Simulation summary

## As₇GaIn₆ in R3m
SevenNet-0 (machine-learned potential) results
cell volume (hexagonal axes): 1210 Å³
number of formula units Z: 3
volume per atom: 28.81 Å³

## Bi₂GeSeTe₃ in Imm2
PET-OMAD-S (machine-learned potential) results
cell volume (14 atoms): 442.5 Å³

## Ga₄S₂Se₃ in C2/m
DFT-r2SCAN results
cell volume (18 atoms): 365.2 Å³
volume per atom: 20.29 Å³

## ClFI₂O₄Tl₄ in Fmm2
r2SCAN+D3(BJ) results
cell volume: 1089 Å³
number of atoms in the cell: 48

## GaO₄Ta in C2/m
DFT-HSE06 results
cell volume (Z = 4): 298.0 Å³

## La₂NiPd₇Pt₂ in C2/m
DFT-PBEsol results
cell volume: 421.3 Å³
number of formula units Z: 2

## Al₈Ta₃Y in R3m
SOGGA results
cell volume (hexagonal axes): 590.3 Å³
number of formula units Z: 3

## 3R-S₂W
PBE+D3(BJ) results
cell volume (hexagonal axes, Z = 3): 156.2 Å³

## gamma-NOTa
PET-OMAD-S (machine-learned potential) results
cell volume: 321.2 Å³
number of atoms in the cell: 24

## ordered ZrSe₁.₅S₁.₅ in Pm
DFT-r2SCAN results
cell volume (8 atoms): 184.9 Å³

## BiMgRb in P4/nmm
PET-OMat-S (machine-learned potential) results
cell volume: 223.2 Å³
number of atoms in the cell: 6
volume per atom: 37.20 Å³

## AlLa₃Mg₂ in P4/mmm
DFT-r2SCAN results
cell volume: 181.7 Å³
number of formula units Z: 1